DFT results

orthorhombic Hf2CuZn3 in Pmm2, no. 25 by DFT (r2SCAN) -> width of the hyperbolic frequency range 0.00 eV, average interband contribution to Im(ε) in the 800–2500 nm range 21
hexagonal Th7Rh3 in P6_3mc, no. 186 by DFT (r2SCAN) -> width of the hyperbolic frequency range 0.00 eV, average interband contribution to Im(ε) in the 800–2500 nm range 80
tetragonal YNi2In2 in P4/nmm, no. 129 by DFT (r2SCAN) -> width of the hyperbolic frequency range 0.00 eV, average interband contribution to Im(ε) in the 800–2500 nm range 28
Sc4RhPt2Ag in R-3m by DFT (r2SCAN) -> width of the hyperbolic frequency range 0.00 eV, average interband contribution to Im(ε) in the 800–2500 nm range 39